Computed values

CsLi$_7$Fe$_2$O$_6$ (cesium lithium iron oxide) (space group C2/m) was studied in PBE+U, where its total spin moment equals 0.00 μB/formula unit. Within r2SCAN+rVV10, Cu3Au-type MnPt$_3$ is found to have a magnetic moment of 4.60 μB per formula unit. ScIrTe$_4$ (scandium iridium telluride) (space group P2/m) was studied in r2SCAN+D4, where its total magnetic moment per formula unit equals 0.00 μB. Within r2SCAN meta-GGA, CsSrFe4As4 (space group P4/mmm) is found to have a magnetic moment of 0.00 μB per formula unit. Co7SnO12 (space group R-3) was studied in r2SCAN meta-GGA (remark: another spin order may be lower), where its total spin moment equals 5.02 μB per formula unit. Hf7O11N2 (space group P1) was studied in DFT (PBE), where its magnetic moment per formula unit equals 0.00 μB. Within r2SCAN+rVV10, SnP$_2$O$_7$ (space group P6$_3$/m) is found to have a total magnetic moment of 0.00 μB per formula unit. Mn$_2$TeSe (space group P3m1) was studied in DFT (PBEsol) (remark: another spin order may be lower), where its net moment equals 9.81 μB/formula unit. the Co-Cu-Al compound CoCu$_4$Al$_2$ (space group I4mm) was studied in DFT (PBEsol) (remark: another spin order may be lower), where its net moment equals 1.54 μB/formula unit. Hg$_2$MnF$_6$ (mercury manganese fluoride) (space group I4/m) was studied in r2SCAN+U, where its magnetic moment equals 0.00 μB/formula unit. the Cu-Sn compound Cu$_3$Sn$_4$ (space group C2/m) was studied in r2SCAN meta-GGA, where its net magnetic moment equals 0.00 μB/formula unit. MnFe3Al4 (space group P4/mmm) was studied in r2SCAN meta-GGA, where its total spin moment per formula unit equals 0.52 μB. Within r2SCAN+SOC, the Rh-Ni-Cu compound RhNiCu$_2$ (space group Fm-3m) (remark: another spin order may be lower) is found to have a magnetic moment of 1.37 μB per formula unit. Fe$_6$GaGe (iron gallium germanide) (space group P4/mmm) was studied in TM, where its magnetic moment equals 13.52 μB per formula unit. Mn(CN)2 (space group P-43m) was studied in r2SCAN meta-GGA, where its net magnetic moment equals 0.00 μB/formula unit. the Co-Pt-Cu compound Co$_3$Pt$_4$Cu (space group P4/mmm) was studied in optB88-vdW, where its magnetic moment per formula unit equals 6.91 μB.